Computed values

formula; symmetry; method; remark; result
Ba5Ca; P4/mmm, #123; r2SCAN; -; magnetic moment per formula unit 0.29 μB
Co2Mo2Ni; I4/mmm, #139; PBEsol; another spin order may be lower; magnetic moment 2.69 μB per formula unit
cadmium(II) selenide; P6_222, #180; HSE06+D3; -; magnetic moment 0.00 μB per formula unit
Na2Se4ThU; P2/m, #10; r2SCAN+rVV10; -; net magnetic moment 0.00 μB per formula unit
Bi2Ca4I2Te3; P-3m1, #164; optB86b-vdW; -; total magnetic moment 0.00 μB per formula unit
MnRuTa2; P4/mmm, #123; PBEsol+SOC; -; magnetic moment 0.15 μB per formula unit
InSSc3; Pnma, #62; r2SCAN; the magnetic order is undecided; magnetic moment 0.00 μB/formula unit
NpO12Pu3Rb4; I4/mmm, #139; r2SCAN+U; -; net moment m per formula unit 0.00 μB